DFT results

Task: estimate the HSE06 hybrid DFT result for InGaSnO5 (P2/m, #10).
Answer: cell volume (32 atoms) 409.6 Å³

Q: What does r2SCAN+rVV10 give for double perovskite Cs2NaScCl6?
A: The cell volume is 1126 Å³ and the number of formula units Z is 4.

Q: What does r2SCAN+rVV10 give for LiBaMg2MnO4(PO4)2 (P-3, #147)?
A: The cell volume is 457.5 Å³ and the number of formula units Z is 2.

Q: What does r2SCAN meta-GGA give for Rh2CuGa4 (R-3m, #166)?
A: The cell volume (hexagonal axes) is 307.7 Å³ and the number of atoms in the cell is 21.

Task: estimate the r2SCAN+rVV10 result for InBi (P4/nmm, #129).
Answer: cell volume 115.8 Å³ and number of atoms in the cell 4

Q: What does AM05 give for XA-type Fe2CoSi?
A: The cell volume (16 atoms) is 168.5 Å³.

Q: What does vdW-DF2 give for cubic RbBH4 (F-43m, #216)?
A: The cell volume (24 atoms) is 342.5 Å³.

Q: What does PET-OMAD-S (machine-learned potential) give for spinel Y2MgSe4?
A: The cell volume (Z = 8) is 1535 Å³ and the volume per atom is 27.42 Å³.

Q: What does r2SCAN meta-GGA give for NaMn3O6 (C2/m)?
A: The cell volume is 234.5 Å³, the number of formula units Z is 2 and the volume per atom is 11.72 Å³.

Task: estimate the optPBE-vdW result for BaCdGa2Al (I-4m2).
Answer: cell volume (Z = 2) 245.5 Å³ and volume per atom 24.55 Å³

Task: estimate the SevenNet-l3i5 (machine-learned potential) result for zincblende InP (F-43m, #216).
Answer: cell volume 211.2 Å³ and number of formula units Z 4

Q: What does PET-MAD-S 1.6 (machine-learned potential) give for LiAu3 (I4/mmm, #139)?
A: The cell volume is 132.8 Å³ and the number of atoms in the cell is 8.